Task: estimate the DFT-PBE result for MgCd$_2$S$_2$Se [P3m1].
Answer: cell volume 157.8 Å³, number of formula units Z 1 and volume per atom 26.30 Å³

Q: What does DFT-r2SCAN give for Sc7P3 [P63mc]?
A: The volume of the unit cell (20 atoms) is 395.4 Å³ and the volume per atom is 19.77 Å³.

Task: estimate the DFT-PBEsol result for WO$_3$ [Pbcm].
Answer: unit cell volume 222.5 Å³ and number of atoms in the cell 16

Q: What does PBE+U give for SrFe$_2$As$_2$O$_8$ [R$\bar{3}$]?
A: The unit cell volume (hexagonal axes, Z = 3) is 511.7 Å³.

Task: estimate the HSE06+D3 result for ScGa$_3$(NO$_2$)$_4$(NO$_3$)$_{16}$ [I$\bar{4}$].
Answer: unit cell volume 2117 Å³ and number of formula units Z 2

Task: estimate the r2SCAN+D3(BJ) result for LiSi$_2$N$_3$ [Cmc2$_1$].
Answer: unit cell volume 229.1 Å³, number of atoms in the cell 24 and volume per atom 9.546 Å³

Task: estimate the DFT-HSE06 result for Ge4Sn2SiC [Pm].
Answer: unit-cell volume 175.4 Å³ and number of atoms in the cell 8

Q: What does r2SCAN+U give for Mn$_6$Ti$_5$Ge$_7$O$_{30}$ [P$\bar{1}$]?
A: The cell volume V (48 atoms) is 575.5 Å³.

Q: What does r2SCAN+rVV10 give for Al$_2$Te$_2$Se [Imm2]?
A: The unit cell volume is 298.0 Å³ and the number of formula units Z is 2.

Task: estimate the GFN1-xTB (tight binding) result for Ga$_6$As$_3$P$_2$Sb [Cm].
Answer: volume of the unit cell (Z = 2) 610.5 Å³

Q: What does DFT-PBE give for NaW$_2$CN$_2$ [P6$_3$/mmc]?
A: The unit cell volume (12 atoms) is 131.4 Å³ and the volume per atom is 10.95 Å³.

Q: What does DFT-r2SCAN give for YNi$_2$Ge$_2$ [I4/mmm]?
A: The unit-cell volume (10 atoms) is 159.0 Å³.